Simulation summary

r²SCAN run on SnLaCa2O in P4/mmm finished: unit cell volume (5 atoms) = 118.9 Å³
PET-OMat-S (machine-learned potential) run on TaNSe in P21/c finished: unit-cell volume = 177.3 Å³, number of formula units Z = 4
r²SCAN run on TiInN2 in P3 finished: conventional cell volume = 1031 Å³, number of atoms in the cell = 80
WC run on InGa2As2Bi in P3m1 finished: volume of the conventional unit cell (6 atoms) = 168.0 Å³, volume per atom = 28.00 Å³